Simulation summary

We ran GFN1-xTB (tight binding) on 3R-MoSe2 [R3m] (remark: doubtful: it relaxed to a cell whose proportions differ from the given one's by over 8%) and found that its unit cell volume (hexagonal axes) is 181.6 Å³ and its number of atoms in the cell is 9. When Ba4Y3AgAl4O15 [P63mc] is calculated with r2SCAN meta-GGA, the unit cell volume (54 atoms) is 751.1 Å³. When TiPt3CuAg [Pm] is calculated with DFT (PBEsol), the unit cell volume is 87.39 Å³ and the number of formula units Z is 1. When BaPbHf2O6 [I-42m] is calculated with DFT (PBE), the unit cell volume (Z = 2) is 289.2 Å³. When Fe2(PO4)F3 [P21] is calculated with DFT (PBE), the unit cell volume (20 atoms) is 382.8 Å³. We ran DFT (PBE) on Fe2P-type Pt2Ge and found that its unit cell volume is 143.8 Å³ and its number of formula units Z is 3. When VW2Mo3C6 [P3m1] is calculated with DFT (PBEsol), the unit cell volume is 120.9 Å³ and the number of atoms in the cell is 12. We ran SevenNet-l3i5 (machine-learned potential) on KInF3 [R-3] and found that its unit cell volume (hexagonal axes) is 584.2 Å³ and its number of atoms in the cell is 30. When VNiSi [P4/nmm] is calculated with r2SCAN meta-GGA, the unit cell volume (Z = 2) is 74.16 Å³. We ran DFT (PBE) on HfTaN2 [P-6m2] and found that its unit cell volume (4 atoms) is 44.89 Å³ and its volume per atom is 11.22 Å³. When FeNi [R-3m] is calculated with r2SCAN meta-GGA, the unit cell volume (hexagonal axes, 6 atoms) is 67.26 Å³ and the volume per atom is 11.21 Å³. We ran DFT-LDA on ordered Ga0.5Al0.5P [P3m1] and found that its unit cell volume (4 atoms) is 79.48 Å³. When alpha-GeTe [R3m] is calculated with DFT (PBEsol), the unit cell volume (hexagonal axes, Z = 3) is 157.4 Å³ and the volume per atom is 26.23 Å³. When LaPt [Cmcm] is calculated with r²SCAN+rVV10, the unit cell volume (Z = 4) is 199.1 Å³. When BaSrZnSeO6 [F-43m] is calculated with MACE-MPA-0 (machine-learned potential), the unit cell volume (Z = 4) is 511.5 Å³. When C7H7BrN2O [P-1] is calculated with vdW-DF3-opt2, the unit cell volume is 368.6 Å³ and the number of atoms in the cell is 36.